DFT (LDA) predicts that cubic antiperovskite Ba3NBi has a unit cell volume of 161.0 Å³ and a number of formula units Z of 1.
RPBE predicts that CoFe2O4 in Imma has a volume of the unit cell of 301.0 Å³, a number of atoms in the cell of 28 and a volume per atom of 10.75 Å³.
DFT (r2SCAN) gives YAs in P63/mmc a volume of the conventional unit cell (Z = 6) of 300.2 Å³.
DFT (r2SCAN) predicts that Ruddlesden–Popper Sr3Ti2O7 in I4/mmm has a unit cell volume of 309.6 Å³ and a number of atoms in the cell of 24.
DFT (r2SCAN) gives Na2PuTiSe4 in P2/m a volume of the unit cell of 191.5 Å³, a number of formula units Z of 1 and a volume per atom of 23.94 Å³.
r²SCAN+D3(BJ) gives CdMgS2 in P3m1 a unit-cell volume of 94.58 Å³ and a number of formula units Z of 1.
DFT (LDA) predicts that Al4Zr2C5 in R-3m has a unit cell volume (hexagonal axes) of 380.2 Å³ and a number of atoms in the cell of 33.
DFT (PBE) predicts that MgNi2Ga in Fm-3m has a unit-cell volume of 208.2 Å³ and a number of formula units Z of 4.
DFT (r2SCAN) predicts that Sc12Fe6Zn in Im-3 has a conventional cell volume of 739.1 Å³, a number of formula units Z of 2 and a volume per atom of 19.45 Å³.
DFT (r2SCAN) gives ZnAl2Se3Te in P1 a unit cell volume (7 atoms) of 181.5 Å³ and a volume per atom of 25.93 Å³.
DFT (r2SCAN) gives CaBe2P2 in P-3m1 a cell volume of 80.10 Å³, a number of formula units Z of 1 and a volume per atom of 16.02 Å³.
r²SCAN+rVV10 predicts that CdSe2 in Pnnm has a unit cell volume of 150.5 Å³ and a number of formula units Z of 2.
DFT (PBEsol) gives Ga2PC2 in I4/mmm a volume of the unit cell of 114.4 Å³ and a number of atoms in the cell of 10.
DFT (PBEsol) predicts that Al5InP2As4 in P3m1 has a volume of the unit cell (Z = 1) of 274.5 Å³ and a volume per atom of 22.87 Å³.
PBE+D3(BJ) predicts that 1T-HfSe2 has a volume of the conventional unit cell (Z = 1) of 72.94 Å³ and a volume per atom of 24.31 Å³.
MACE-MPA-0 (machine-learned potential) predicts that Sn2CGe in R3m has a unit cell volume (hexagonal axes) of 266.8 Å³ and a number of atoms in the cell of 12.
r²SCANh predicts that anti-B-sesquioxide-type Mg3N2 has a unit cell volume (Z = 6) of 342.3 Å³ and a volume per atom of 11.41 Å³.
r²SCAN+rVV10 gives BeBO2Br in P2_1 a volume of the conventional unit cell (Z = 2) of 162.8 Å³.
PET-OMAD-S (machine-learned potential) predicts that wurtzite CdTe has a volume of the conventional unit cell of 137.1 Å³ and a number of formula units Z of 2.
r²SCAN+rVV10 predicts that SnCu in P6/mmm has a conventional cell volume (6 atoms) of 113.2 Å³.
DFT (r2SCAN) predicts that Ti4AuIn3 in P4/mmm has a volume of the conventional unit cell of 147.1 Å³ and a number of formula units Z of 1.
hybrid DFT (HSE06) gives TaNb2N3 in Amm2 a unit cell volume of 128.0 Å³ and a number of formula units Z of 2.
hybrid DFT (HSE06) predicts that BaBi2In2O7 in R32 has a unit-cell volume (hexagonal axes) of 766.4 Å³ and a number of formula units Z of 3.
r²SCAN+rVV10 predicts that Be2Au4O5(OH)3F3 in P21/m has a unit cell volume (40 atoms) of 429.2 Å³ and a volume per atom of 10.73 Å³.
DFT (PBEsol) gives Sr2Ag4ZnGe3 in P-4m2 a cell volume (10 atoms) of 209.5 Å³.
DFT (LDA) predicts that NbN in Fm-3m has a unit cell volume (Z = 4) of 81.73 Å³.
DFT (PBEsol) gives Ta6AuAg in Pm-3 a unit cell volume (8 atoms) of 138.8 Å³ and a volume per atom of 17.35 Å³.
DFT (r2SCAN) gives GdRuO4 in C2/c a volume of the unit cell (Z = 4) of 294.7 Å³ and a volume per atom of 12.28 Å³.
rev-vdW-DF2 gives ZnZr3 in Pmm2 a unit cell volume (Z = 1) of 82.64 Å³.
DFT (r2SCAN) gives Rb2TlPuO6 in I4/mmm a cell volume V (20 atoms) of 331.0 Å³.
DFT (LDA) predicts that In4C2Ge in R3m has a volume of the unit cell (hexagonal axes) of 411.0 Å³, a number of atoms in the cell of 21 and a volume per atom of 19.57 Å³.
DFT (r2SCAN) gives AgPd3S4 in Pm-3n a unit-cell volume (16 atoms) of 287.5 Å³ and a volume per atom of 17.97 Å³.